Nb3Mo3N4 in P4mm | AM05 | density of states within about 0.2 eV of the Fermi level: 0.389 states/eV per atom
CaPdZn6 in No. 123 | r²SCAN | density of states within about 0.2 eV of the Fermi level: 0.430 states/eV per atom
(11-20)-oriented Ti3MoC3N surface in No. 160, 7.6 Å slab | r²SCAN+SOC | density of states within about 0.2 eV of the Fermi level: 0.372 states/eV per atom
Rh2Pd7 in P-31m, (10-10) surface, 8.2 Å film | HSE | density of states within about 0.2 eV of the Fermi level: 1.001 states/eV per atom
Pd5Ni in R32, (10-10) surface, 4.0 Å film | vdW-DF2 | density of states within about 0.2 eV of the Fermi level: 1.597 states/eV per atom | spin polarisation near the Fermi level: -53.28 % | largest spin moment on one atom: 1.101 μB
Ti2RuGe2 in No. 127 | r²SCAN | density of states within about 0.2 eV of the Fermi level: 0.528 states/eV per atom | shear modulus (Hill average): 91.37 GPa | Young's modulus (Hill average): 232.3 GPa | elastic constant C11: 295.1 GPa | elastic constant C12: 155.5 GPa | elastic constant C13: 108.5 GPa
Co4NiCu3 in No. 166 | r²SCAN | density of states within about 0.2 eV of the Fermi level: 0.812 states/eV per atom | spin polarisation near the Fermi level: -64.34 % | largest spin moment on one atom: 1.865 μB
Hf4O in No. 221 | r²SCAN+SOC | density of states within about 0.2 eV of the Fermi level: 0.645 states/eV per atom
LaNi5Al2 in No. 139 | HSE | density of states within about 0.2 eV of the Fermi level: 0.339 states/eV per atom
WCu2Co in No. 166 | r²SCAN | density of states within about 0.2 eV of the Fermi level: 0.655 states/eV per atom | mean Fermi velocity: 4.560 10⁵ m/s | spin polarisation near the Fermi level: -17.17 % | largest spin moment on one atom: 1.958 μB
Zr5Ru3 in P4/mmm, -0.75% uniaxial strain along [110] | r²SCAN | density of states within about 0.2 eV of the Fermi level: 0.649 states/eV per atom | energy relative to the unstrained cell: 0.501 meV/atom | uniaxial stress, positive in tension: -1.182 GPa
Y2Pt3PdGa2 in No. 156 | HSE | density of states within about 0.2 eV of the Fermi level: 0.403 states/eV per atom | shear modulus (Hill average): 43.82 GPa | Young's modulus (Hill average): 118.2 GPa | elastic constant C11: 198.3 GPa | elastic constant C12: 121.9 GPa | elastic constant C13: 87.32 GPa